Simulation summary

Compound  Space group  Method  net magnetic moment μ [Bohr magnetons per atom]
vanadium disulfide  P3̄m1  PBEsol  0.00
aluminium oxychloride  Pca2₁  r2SCAN+rVV10  0.00